Computed values

Formula & Space group & System & Method & Remark & Result \\
\hline
Ti2WMoTe8 & P-6m2 & neutral Te vacancy (site 1 of 4), 48-atom cell, from the pure elements & MS-PBEl & doubtful: it includes the strain energy of another functional's geometry & formation energy 0.94 eV \\
Na$_{2}$Pd$_{3}$O$_{4}$ & Immm, #71 & - & PBEsol & - & lowest optical phonon at the zone centre (negative if imaginary) 75.86 cm⁻¹ \\
a-Se$_{52}$Si$_{48}$ & - & - & r²SCAN+rVV10 & a learned potential made the glass; this method failed its lab check; its conductivities tend to be low & Allen-Feldman thermal conductivity (100 K) 0.155 W/(m K); Allen-Feldman thermal conductivity (150 K) 0.176 W/(m K); Allen-Feldman thermal conductivity (200 K) 0.188 W/(m K); Allen-Feldman thermal conductivity (250 K) 0.196 W/(m K); Allen-Feldman thermal conductivity (400 K) 0.206 W/(m K); Allen-Feldman thermal conductivity (500 K) 0.209 W/(m K) \\
U$_2$FeS$_5$ & C2/c & at 300 K & r2SCAN & - & median free path (heat carriers) 39 nm; median speed (heat carriers) 2.2 km/s; median lifetime (heat carriers) 13 ps \\
Li$_{4}$PbPdO$_{6}$ & C2, #5 & - & r2SCAN & - & electrons per atom (filled shells, O 2p) 5.0; band centre from the valence band top (filled shells, O 2p) -2.23 eV \\
Ag$_{8}$SiS$_{6}$ & Pna2$_{1}$, #33 & - & r2SCAN & - & electrons per atom (filled shells, Ag 4d) 9.8; band centre from the valence band top (filled shells, Ag 4d) -3.41 eV; electrons per atom (filled shells, Si 3p) 2.2; electrons per atom (filled shells, S 3p) 4.9; band centre from the valence band top (filled shells, S 3p) -3.19 eV \\
cubic barium stannate & - & n-type conduction & r²SCAN + spin-orbit coupling & - & Seebeck coefficient at 300 K (doping 1e+18 per cm³) -286 μV/K; Seebeck coefficient at 300 K (doping 1e+19 per cm³) -115 μV/K; Seebeck coefficient at 300 K (doping 1e+20 per cm³) -30 μV/K \\
Nb$_{6}$Cu$_{3}$Ag & Amm2, #38 & - & PBEsol & doubtful: it relaxed to a cell whose proportions differ from the given one's by over 8% & density of states within about 0.4 eV of the Fermi level 0.607 states/eV per atom; shear modulus (Hill average) 63.85 GPa; Young's modulus (Hill average) 170.6 GPa; highest zone-centre vibration of the computed cell 251.7 cm⁻¹; energy of mixing from Nb3Cu2 and Nb3Ag2 in the I4/mmm structure 15.76 meV/atom; Poisson's ratio (Hill average) 0.336 \\
Ca$_{5}$Pt$_{2}$Bi & I4/mcm, #140 & - & r2SCAN & - & mean interband ε2 from 800 to 2500 nm 22 \\
Mg$_{6}$IrAg$_{2}$ & P$\bar{3}$m1, #164 & - & r2SCAN & - & formation energy -0.16 eV/atom \\
La3RhPd2Sn3 & P-62m & 119Sn Mössbauer spectrum & r2SCAN & - & isomer shift against CaSnO3 or SnO2 (Sn) 1.79 mm/s; quadrupole splitting (Sn) -0.88 mm/s; field gradient Vzz (Sn) 9.96 ×10²¹ V/m²; field gradient's asymmetry (Sn) 0.66 \\
Y4Ni2C5 & Pmm2 & - & r2SCAN & - & mean interband ε2 from 800 to 2500 nm 11 \\
Ta3W2Mo & Pm & neutral W vacancy (8-fold site), 36-atom cell & r²SCAN+D3(BJ) & - & density of states within about 0.4 eV of the Fermi level 0.778 states/eV per atom \\
Hf$_{2}$Ti$_{4}$C$_{3}$P$_{3}$ & C2/c, #15 & - & r2SCAN & - & electrons per atom (filled shells, Hf 5d) 3.0; electrons per atom (filled shells, Ti 3d) 2.8; band centre from the Fermi level (filled shells, Ti 3d) -2.69 eV; electrons per atom (filled shells, C 2p) 3.4; band centre from the Fermi level (filled shells, C 2p) -3.27 eV; electrons per atom (filled shells, P 3p) 3.8 \\
CdIn4As4S & R3m & Li on Cd's site & r²SCAN+rVV10 with HSE06 band edges & - & transition level above valence band (0/-1) 0.04 eV; transition level below conduction band (0/-1) 0.44 eV \\
La$_{3}$O$_{3}$S & R$\bar{3}$, #148 & absolute temperature 600 K & r2SCAN & - & lattice thermal conductivity within one 100 nm grain (a) 3.2 W/(m K); lattice thermal conductivity within one 100 nm grain (b) 3.2 W/(m K); lattice thermal conductivity within one 100 nm grain (c) 1.8 W/(m K) \\
Ca3Pt7Si4 & C2/m & - & r2SCAN & - & elastic constant (C46) -0.7 GPa \\
Ca$_{2}$AsPO$_{7}$ & Cm, #8 & - & r2SCAN & - & elastic constant (C44) 57.8 GPa; elastic constant (C55) 55.6 GPa; elastic constant (C66) 35.3 GPa; elastic constant (C15) -7.1 GPa; elastic constant (C25) 29.0 GPa; elastic constant (C35) 11.1 GPa \\
Cd$_{2}$Hg$_{2}$SeTe$_{3}$ & R3m, #160 & - & Stillinger-Weber (force field) & - & volume 32.3 Å³/atom \\
LaNi$_{4}$Cu & P$\bar{6}$m2, #187 & - & r2SCAN & - & interband ε2 (0.5 eV) 57; interband ε2 (0.75 eV) 48; interband ε2 (1 eV) 47; interband ε2 (1.25 eV) 40; interband ε2 (1.5 eV) 35; interband ε2 (2 eV) 22 \\
HgBe4SSe4 & R3m & - & PBEsol & - & hole mass (harmonic mean over directions) 0.416 m_e \\
Ca$_{5}$As$_{4}$ & Cmce, #64 & - & r²SCAN+rVV10 & - & elastic constant (C11) 104 GPa; elastic constant (C12) 22.8 GPa; elastic constant (C13) 23.7 GPa; elastic constant (C22) 106 GPa; elastic constant (C23) 30.3 GPa; elastic constant (C33) 103 GPa \\
Mg$_{2}$CdSe$_{3}$ & Cc, #9 & Al$_{Mg}$ center, Wyckoff position 4a at (0, 0.08, 0), chemical potentials most favourable to the defect & r²SCAN+rVV10 with HSE06 band edges & - & formation energy with Fermi level at valence band top (charge +1) -1.87 eV; formation energy with Fermi level at valence band top (charge 0) 0.97 eV \\
Sc2HfS5 & Cmcm & - & r2SCAN & - & elastic constant (C11) 155 GPa; elastic constant (C12) 47.4 GPa; elastic constant (C13) 55.3 GPa; elastic constant (C22) 81.9 GPa; elastic constant (C23) 30.6 GPa; elastic constant (C33) 125 GPa \\